Computed values

Q: What does DFT-r2SCAN give for Be1 Cd1 S2 (P$\bar{4}$m2, #115)?
A: The principal component of the electric field gradient at the sulfur site is -3.52 ×10²¹ V/m², the EFG asymmetry (S) is 0.31, the absolute value of eQV_zz/h at the sulfur nucleus is 5.90 MHz and the highest S NQR frequency is 3.00 MHz.

Task: estimate the vdW-DF3-opt2 result for Ga1 In4 Sn3 Zr8 (I4/mmm, #139) (in the unit cell of Zr$_8$In$_4$Al$_3$Ga).
Answer: DOS near E$_F$ (about ±0.4 eV) 0.581 states/eV per atom

Task: estimate the r²SCAN+U result for Cr2 Cu1 O14 P4 (P2$_1$/c, #14).
Answer: E$_{hull}$ 0.0 meV atom⁻¹ and mass density 3.29 g/cm3

Task: estimate the DFT-r2SCAN result for Al1 Ga2 Rh5 (Pbam, #55).
Answer: mass density 10.36 g/cm3, formation energy ΔE$_{cp}$ relative to the most competing phases 15 meV atom⁻¹, cohesive energy of the solid 5.18 eV/atom and DOS at the Fermi level 0.57 per eV per atom

Task: estimate the DFT-r2SCAN result for P1 V1 Zr1 (P$\bar{6}$2m, #189).
Answer: elastic shear modulus 116 GPa and E 284 GPa

Task: estimate the rigid-ion Morse (force field) result for Mg3 O5 Sr2 (Immm, #71) (under uniaxial strain of +1.6% in the [001] direction, other dimensions fixed).
Answer: strain energy 2.155 meV atom⁻¹ and σ (uniaxial, tension positive) 3.219 GPa

Task: estimate the DFT-HSE06 result for SnCd2S2Se (I4mm) (-0.75% biaxial strain in the (110) plane).
Answer: DOS near E$_F$ (about ±0.2 eV) 0.078 states/eV per atom

Q: What does DFT-r2SCAN give for Pt3 Th1 (R$\bar{3}$m, #166)?
A: The ΔH$_f$ is -1.04 eV/atom.

Q: What does LAK give for Si1 Sn1 Sr1 Zn2 (I4mm, #107) (in the unit cell of SrZn$_2$GaSi)?
A: The DOS near E$_F$ (about ±0.2 eV) is 0.204 states/eV per atom.

Task: estimate the DFT-r2SCAN result for CoNi5As (P4/mmm).
Answer: cell volume per atom 11.7 Å3/atom

Task: estimate the DFT-HSE06 result for V$_{\mathrm{O}}$-H$_{\mathrm{i}}$ in α-tin(II) oxide (P4/nmm, #129) (remark: the atom fills the vacancy).
Answer: complex binding energy (positive if bound) for p-type limit, E$_F$ = E$_v$ 0.73 eV, complex binding energy (positive if bound) for E$_F$ = E$_v$ + E$_g$/2 1.28 eV, complex binding energy (positive if bound) for n-type limit, E$_F$ = E$_c$ 1.28 eV and complex binding energy (positive if bound) for neutral pair from neutral constituents 1.28 eV

Q: What does DFT-r2SCAN give for Ni1 Pt2 V1 (Pmmn, #59)?
A: The total DOS at the Fermi energy calculated with SOC is 0.66 per eV per atom and the cohesion energy calculated with SO coupling is 5.36 eV/atom.

Task: estimate the HISS result for Fe1 Ga2 Ir4 Zn1 (P4/mmm, #123).
Answer: net spin moment 0.56 Bohr magnetons per atom

Task: estimate the DFT-r2SCAN result for Mo1 Pd1 Ti1 Zr1 (F$\bar{4}$3m, #216).
Answer: plasma energy 3.38 eV, rms Fermi velocity ⟨v_F²⟩^(1/2) 4.21 ×10⁵ m/s and ρ$_{0λ}$ product 18.9 ×10⁻¹⁶ Ω m²

Q: What does r²SCAN+U give for Fe 2p3/2 in FeO (iron monoxide) (C2/m, #12)?
A: The electron binding energy with the valence band edge E$_v$ taken as zero is 709.54 eV.

Q: What does DFT-r2SCAN give for a Mn3 Pr2 S12 Sb4(01$\bar{1}$) slab (P$\bar{1}$, #2) (S termination above S, from the bulk band edges) (remark: 4f levels left out)?
A: The surface ionization energy is 5.15 eV.